formula & symmetry & case & theory & result \\
\hline
SrHg3 & P63/mmc & (10-11) surface, ending in Hg over Sr & r²SCAN & average surface stress (f$_{xx}$ + f$_{yy}$)/2 (positive in tension) 0.6 N/m \\
ordered Hg$_{0.5}$Cd$_{0.5}$S & No. 122 & - & r2SCAN+rVV10 & NN Cd–S separation 2.53 Å; NN Hg–S separation 2.55 Å \\